Computed values

Calculations on NbKOCl₄ (space group C2) with r²SCAN+rVV10 yield an electrons per atom (filled shells, Cl 3p) of 5.4 and a band centre from the valence band top (filled shells, Cl 3p) of -1.25 eV. With r2SCAN, we obtain for AlCrNb (space group Amm2) an electrons per atom (filled shells, Nb 4d) of 4.3, a band centre from the Fermi level (filled shells, Nb 4d) of -1.84 eV, an electrons per atom (filled shells, Cr 3d) of 5.1, a band centre from the Fermi level (filled shells, Cr 3d) of -2.00 eV, an electrons per atom (filled shells, Al 3p) of 2.3 and a band centre from the Fermi level (filled shells, Al 3p) of -3.23 eV. Calculations on In₆Ir₄Sr (space group I4̄2m) with r2SCAN yield an electrons per atom (filled shells, Ir 5d) of 8.2, a band centre from the Fermi level (filled shells, Ir 5d) of -2.22 eV, an electrons per atom (filled shells, In 5s) of 1.2, a band centre from the Fermi level (filled shells, In 5s) of -5.36 eV, an electrons per atom (filled shells, In 5p) of 1.9 and a band centre from the Fermi level (filled shells, In 5p) of -3.00 eV. With r²SCAN+rVV10, we obtain for HgLiBr₃ (space group Cmc2₁) an electrons per atom (filled shells, Hg 5d) of 10, a band centre from the valence band top (filled shells, Hg 5d) of -5.61 eV, an electrons per atom (filled shells, Br 4p) of 5.6 and a band centre from the valence band top (filled shells, Br 4p) of -1.47 eV. Calculations on hexagonal perovskite Ru₂TmBa₃O₉ with r2SCAN yield an electrons per atom (filled shells, O 2p) of 5.0 and a band centre from the valence band top (filled shells, O 2p) of -3.41 eV. With r²SCAN+U, we obtain for SmMnO3 (space group Pnma) an electrons per atom (filled shells, Sm 5d) of 1.2, a band centre from the valence band top (filled shells, Sm 5d) of -4.24 eV, an electrons per atom (filled shells, Mn 3d) of 4.9, a band centre from the valence band top (filled shells, Mn 3d) of -4.22 eV, an electrons per atom (filled shells, O 2p) of 5.0 and a band centre from the valence band top (filled shells, O 2p) of -3.73 eV. With r2SCAN, we obtain for Ru5Ga4Ge (space group P4/mmm) an electrons per atom (filled shells, Ge 4s) of 1.2, a band centre from the Fermi level (filled shells, Ge 4s) of -9.79 eV, an electrons per atom (filled shells, Ge 4p) of 2.5 and a band centre from the Fermi level (filled shells, Ge 4p) of -4.60 eV. With r2SCAN, we obtain for Li10N3At (space group P-6m2) an electrons per atom (filled shells, N 2p) of 4.9, a band centre from the valence band top (filled shells, N 2p) of -0.70 eV, an electrons per atom (filled shells, At 6p) of 5.5 and a band centre from the valence band top (filled shells, At 6p) of -3.47 eV. Calculations on C17H13ClFNO3 (space group P-1) with r²SCAN+rVV10 yield an electrons per atom (filled shells, C 2p) of 2.7, a band centre from the valence band top (filled shells, C 2p) of -5.18 eV, an electrons per atom (filled shells, H 1s) of 0.7, a band centre from the valence band top (filled shells, H 1s) of -5.59 eV, an electrons per atom (filled shells, O 2p) of 4.5 and a band centre from the valence band top (filled shells, O 2p) of -4.27 eV. Calculations on CoNb₄As (space group P4/mcc) with r2SCAN yield an electrons per atom (filled shells, As 4p) of 3.5 and a band centre from the Fermi level (filled shells, As 4p) of -4.99 eV. Calculations on CaYIr (space group C2/m) with r2SCAN yield an electrons per atom (filled shells, Y 4d) of 2.1, a band centre from the Fermi level (filled shells, Y 4d) of -1.79 eV, an electrons per atom (filled shells, Ir 5d) of 8.4 and a band centre from the Fermi level (filled shells, Ir 5d) of -2.36 eV. With r2SCAN, we obtain for AlZn₄Ag₆ (space group Cmcm) an electrons per atom (filled shells, Ag 4d) of 9.8, a band centre from the Fermi level (filled shells, Ag 4d) of -5.45 eV, an electrons per atom (filled shells, Zn 3d) of 10, a band centre from the Fermi level (filled shells, Zn 3d) of -7.86 eV, an electrons per atom (filled shells, Al 3p) of 2.8 and a band centre from the Fermi level (filled shells, Al 3p) of -3.42 eV. Calculations on NpScSrO₆ (space group P3̄1c) with r2SCAN yield an electrons per atom (filled shells, Sc 3d) of 1.2, a band centre from the valence band top (filled shells, Sc 3d) of -2.20 eV, an electrons per atom (filled shells, Np 6d) of 1.7, a band centre from the valence band top (filled shells, Np 6d) of -3.22 eV, an electrons per atom (filled shells, Np 5f) of 3.5 and a band centre from the valence band top (filled shells, Np 5f) of -1.86 eV. With r2SCAN, we obtain for Y2Cu (space group C2/m) an electrons per atom (filled shells, Y 4d) of 2.1, a band centre from the Fermi level (filled shells, Y 4d) of -1.39 eV, an electrons per atom (filled shells, Cu 3d) of 9.7 and a band centre from the Fermi level (filled shells, Cu 3d) of -3.39 eV. With r2SCAN, we obtain for lithium hexafluorozirconate (space group C2/c) an electrons per atom (filled shells, Zr 4d) of 1.4, a band centre from the valence band top (filled shells, Zr 4d) of -2.96 eV, an electrons per atom (filled shells, F 2p) of 5.6 and a band centre from the valence band top (filled shells, F 2p) of -1.68 eV. Calculations on Cr₆BC₃ (space group Amm2) with r2SCAN yield an electrons per atom (filled shells, Cr 3d) of 5.1, a band centre from the Fermi level (filled shells, Cr 3d) of -2.87 eV, an electrons per atom (filled shells, B 2p) of 2.6, a band centre from the Fermi level (filled shells, B 2p) of -3.93 eV, an electrons per atom (filled shells, C 2p) of 3.3 and a band centre from the Fermi level (filled shells, C 2p) of -5.03 eV. Calculations on yttrium zirconate (space group P2₁) with r2SCAN yield an electrons per atom (filled shells, Y 4d) of 1.1, a band centre from the valence band top (filled shells, Y 4d) of -2.32 eV, an electrons per atom (filled shells, Zr 4d) of 1.8, a band centre from the valence band top (filled shells, Zr 4d) of -2.84 eV, an electrons per atom (filled shells, O 2p) of 4.9 and a band centre from the valence band top (filled shells, O 2p) of -1.81 eV. Calculations on In₆GeBr₈ (space group R3̄) with r²SCAN+rVV10 yield an electrons per atom (filled shells, In 5s) of 1.9, a band centre from the valence band top (filled shells, In 5s) of -2.53 eV, an electrons per atom (filled shells, In 5p) of 0.9, an electrons per atom (filled shells, Ge 4s) of 1.9, a band centre from the valence band top (filled shells, Ge 4s) of -6.40 eV and an electrons per atom (filled shells, Ge 4p) of 1.7. Calculations on Na₂Ta₂P₆O₂₁ (space group P6₃/m) with r2SCAN yield an electrons per atom (filled shells, Ta 5d) of 2.3, a band centre from the valence band top (filled shells, Ta 5d) of -4.91 eV, an electrons per atom (filled shells, P 3p) of 1.1, a band centre from the valence band top (filled shells, P 3p) of -5.28 eV, an electrons per atom (filled shells, O 2p) of 5.0 and a band centre from the valence band top (filled shells, O 2p) of -2.90 eV. With r2SCAN, we obtain for SnCu₅Ni₆ (space group Cmmm) an electrons per atom (filled shells, Ni 3d) of 9.0, a band centre from the Fermi level (filled shells, Ni 3d) of -1.50 eV, an electrons per atom (filled shells, Cu 3d) of 9.7, a band centre from the Fermi level (filled shells, Cu 3d) of -2.90 eV, an electrons per atom (filled shells, Sn 5s) of 1.4 and a band centre from the Fermi level (filled shells, Sn 5s) of -8.65 eV. Calculations on FrBiS₂O₈ (space group R3̄) with r2SCAN yield an electrons per atom (filled shells, O 2p) of 4.9 and a band centre from the valence band top (filled shells, O 2p) of -2.90 eV. With r2SCAN, we obtain for ThCs₃F₇ (space group Cm) an electrons per atom (filled shells, F 2p) of 5.6 and a band centre from the valence band top (filled shells, F 2p) of -0.74 eV. Calculations on FeGe3 (space group P-1) with r2SCAN yield an electrons per atom (filled shells, Fe 3d) of 7.0, a band centre from the Fermi level (filled shells, Fe 3d) of -2.18 eV, an electrons per atom (filled shells, Ge 4s) of 1.5, a band centre from the Fermi level (filled shells, Ge 4s) of -8.51 eV, an electrons per atom (filled shells, Ge 4p) of 2.6 and a band centre from the Fermi level (filled shells, Ge 4p) of -4.18 eV. Calculations on Zn₃Ag₂La₂ (space group C2/m) with r2SCAN yield an electrons per atom (filled shells, La 5d) of 2.7, a band centre from the Fermi level (filled shells, La 5d) of -1.81 eV, an electrons per atom (filled shells, La 4f) of 0.2, a band centre from the Fermi level (filled shells, La 4f) of -1.58 eV, an electrons per atom (filled shells, Ag 4d) of 9.8 and a band centre from the Fermi level (filled shells, Ag 4d) of -5.17 eV. With r2SCAN, we obtain for ZnSc₆As₂ (space group P6̄2m) an electrons per atom (filled shells, As 4p) of 4.1 and a band centre from the Fermi level (filled shells, As 4p) of -3.66 eV. With r2SCAN, we obtain for RuV₆Ge (space group Pm3̄) an electrons per atom (filled shells, V 3d) of 4.0, a band centre from the Fermi level (filled shells, V 3d) of -1.79 eV, an electrons per atom (filled shells, Ru 4d) of 7.3, a band centre from the Fermi level (filled shells, Ru 4d) of -3.18 eV, an electrons per atom (filled shells, Ge 4s) of 1.4 and a band centre from the Fermi level (filled shells, Ge 4s) of -9.93 eV. Calculations on Au₃SbS₃ (space group P2₁/c) with r²SCAN+rVV10 yield an electrons per atom (filled shells, Au 5d) of 9.6, a band centre from the valence band top (filled shells, Au 5d) of -3.63 eV, an electrons per atom (filled shells, Sb 5s) of 1.8, a band centre from the valence band top (filled shells, Sb 5s) of -8.73 eV, an electrons per atom (filled shells, Sb 5p) of 2.5 and an electrons per atom (filled shells, S 3p) of 4.6. With r2SCAN, we obtain for AlPtMgLa (space group Amm2) an electrons per atom (filled shells, Al 3p) of 2.4 and a band centre from the Fermi level (filled shells, Al 3p) of -2.61 eV. With r²SCAN+rVV10, we obtain for C₁₀H₁₅NO (space group P2₁) an electrons per atom (filled shells, C 2p) of 2.9, a band centre from the valence band top (filled shells, C 2p) of -4.70 eV, an electrons per atom (filled shells, H 1s) of 0.7, a band centre from the valence band top (filled shells, H 1s) of -5.38 eV, an electrons per atom (filled shells, O 2p) of 4.7 and a band centre from the valence band top (filled shells, O 2p) of -3.45 eV. With r2SCAN, we obtain for chalcopyrite CuBSe₂ an electrons per atom (filled shells, Cu 3d) of 9.8, a band centre from the valence band top (filled shells, Cu 3d) of -2.19 eV, an electrons per atom (filled shells, B 2p) of 2.3, an electrons per atom (filled shells, Se 4p) of 4.3 and a band centre from the valence band top (filled shells, Se 4p) of -4.54 eV. Calculations on half-Heusler PdTiSb with r2SCAN yield an electrons per atom (filled shells, Sb 5p) of 3.8 and a band centre from the Fermi level (filled shells, Sb 5p) of -4.15 eV. With r²SCAN+rVV10, we obtain for YO₂H₂Br (space group P2₁/m) an electrons per atom (filled shells, Br 4p) of 5.5 and a band centre from the valence band top (filled shells, Br 4p) of -1.54 eV.